DFT results

compound & symmetry & theory & reflectivity (450 nm) [%] & reflectivity (550 nm) [%] & reflectivity (633 nm) [%] & reflectivity (650 nm) [%] \\
\hline
MgGaF$_6$ & Fm-3m, no. 225 & r2SCAN & 1 & 0.0 & 1 & 1 \\
HfPd$_6$Au & P4/mmm, no. 123 & r2SCAN & 60 & 55 & 51 & 50 \\
CaMg2Pt & Pnma & r2SCAN & 58 & 64 & 68 & 69 \\
Nb$_5$Ru$_6$Sb & Immm, no. 71 & r2SCAN & 59 & 59 & 59 & 59 \\
CaLa$_2$SiN & P4/mmm, no. 123 & r2SCAN & 44 & 38 & 38 & 37 \\
La$_2$AgGa$_3$ & P3m1, no. 156 & r2SCAN & 57 & 57 & 57 & 57 \\
V$_3$Mn$_2$Al & P4mm, no. 99 & r2SCAN & 54 & 52 & 52 & 52 \\
Hf$_2$Ni$_3$Zn & P4mm, no. 99 & r2SCAN & 48 & 47 & 46 & 46 \\
Cu$_5$Zn$_2$Si & I4/mmm, no. 139 & r2SCAN & 54 & 66 & 64 & 66 \\
NbRuB & P-62m & r2SCAN & 56 & 56 & 57 & 57 \\
InZrTe2 & R3m & r2SCAN+rVV10 & 36 & 33 & 38 & 40 \\
YCu$_2$As$_2$O$_4$Se$_2$ & C2/m, no. 12 & r2SCAN & 28 & 30 & 28 & 27 \\
Zr$_2$NiPt & Amm2, no. 38 & r2SCAN & 50 & 52 & 53 & 53 \\
MgIn9Ga2 & P4/mmm & r2SCAN & 91 & 90 & 90 & 90 \\
ZrPt6Zn & P4/mmm & r2SCAN & 64 & 57 & 57 & 57 \\
ScRh6P4 & P-6 & r2SCAN & 48 & 50 & 48 & 49 \\